Calculated properties

Compound & Symmetry & Theory & Result \\
\hline
BaPt4In & F-43m & DFT-r2SCAN & unit cell volume 473.9 Å³; number of atoms in the cell 24 \\
ThTc2Si2 & I4/mmm & DFT-PBEsol & unit cell volume 173.6 Å³; number of atoms in the cell 10 \\
Rb$_{2}$CuInF$_{6}$ & Fm-3m & rSCAN & unit cell volume (Z = 4) 628.3 Å³ \\
Ra4RhCl4 & C2/m & r2SCAN+rVV10 & unit cell volume (18 atoms) 639.9 Å³; volume per atom 35.55 Å³ \\
UBi$_{2}$O$_{6}$ & P-3m1 & DFT-PBEsol & unit cell volume (Z = 1) 123.7 Å³; volume per atom 13.74 Å³ \\
ScCu$_{4}$In & F-43m & WC & unit cell volume (Z = 4) 341.1 Å³; volume per atom 14.21 Å³ \\
La2Rh3Cd & R-3m & DFT-r2SCAN & unit cell volume (hexagonal axes, 18 atoms) 363.3 Å³ \\
Al4TeS3 & Cm & HSE06+D3(BJ) & unit cell volume 372.8 Å³; number of formula units Z 2 \\